{"compound": "Ag7Au2Ga2(010) slab", "space_group": "C2/m, no. 12", "system": "4.0 Å thick film", "method": "vdW-DF-C09", "remark": "doubtful", "mean density of states in a window of roughly ±0.2 eV centred on E_F [states/eV per atom]": 0.365}
{"compound": "Cl6GaRb2Tl", "space_group": "P4/mmm, no. 123", "method": "r²SCAN", "mean density of states in a window of roughly ±0.2 eV centred on E_F [states/eV per atom]": 0.155}
{"compound": "NbS2Se4Sn2", "space_group": "P3m1, no. 156", "system": "biaxially strained by -2.4% in the (0001) plane", "method": "WC", "mean density of states in a window of roughly ±0.2 eV centred on E_F [states/eV per atom]": 0.518}
{"compound": "δ′-niobium mononitride", "space_group": "P63/mmc, no. 194", "system": "applied [0001]–[1-100] shear of +2.25%", "method": "r²SCAN", "mean density of states in a window of roughly ±0.2 eV centred on E_F [states/eV per atom]": 0.181, "mean Fermi velocity ⟨v_F⟩ [10⁵ m/s]": 4.547, "strain energy per atom [meV/atom]": 3.506, "shear component of the stress tensor [GPa]": 4.692}
{"compound": "C5TaTi4", "space_group": "I4/m, no. 87", "method": "r²SCAN+SOC", "mean density of states in a window of roughly ±0.2 eV centred on E_F [states/eV per atom]": 0.200}
{"compound": "Ni5Pd", "space_group": "C2/m, no. 12", "system": "using the FeNi5 cell parameters", "method": "PBEsol", "mean density of states in a window of roughly ±0.2 eV centred on E_F [states/eV per atom]": 1.570, "spin polarisation in the vicinity of the Fermi level [%]": -78.12, "highest spin moment of any atom [μB]": 0.655}
{"compound": "CuO2Sr", "system": "(100)-cut slab, approximately 9 Å thick, with Zn on the outermost Cu sites", "method": "optB88-vdW", "mean density of states in a window of roughly ±0.2 eV centred on E_F [states/eV per atom]": 0.270, "highest spin moment of any atom [μB]": 0.000}
{"compound": "Ag2AuIn4", "space_group": "C2/m, no. 12", "method": "r²SCAN", "mean density of states in a window of roughly ±0.2 eV centred on E_F [states/eV per atom]": 0.387}
{"compound": "AlSiTi", "space_group": "P-62m, no. 189", "system": "using the ScAlSi cell parameters", "method": "SG4", "mean density of states in a window of roughly ±0.2 eV centred on E_F [states/eV per atom]": 0.873}
{"compound": "TiFeGa", "space_group": "I4mm", "system": "on the lattice of VFeGa", "method": "r²SCAN+SOC", "mean density of states in a window of roughly ±0.2 eV centred on E_F [states/eV per atom]": 0.865}
{"compound": "OY3Zr", "space_group": "Pm-3m, no. 221", "method": "MS-PBEl", "mean density of states in a window of roughly ±0.2 eV centred on E_F [states/eV per atom]": 1.266}
{"compound": "BrI", "space_group": "P63/mmc, no. 194", "method": "HSE06+D3(BJ)", "mean density of states in a window of roughly ±0.2 eV centred on E_F [states/eV per atom]": 0.637, "mean Fermi velocity ⟨v_F⟩ [10⁵ m/s]": 1.577}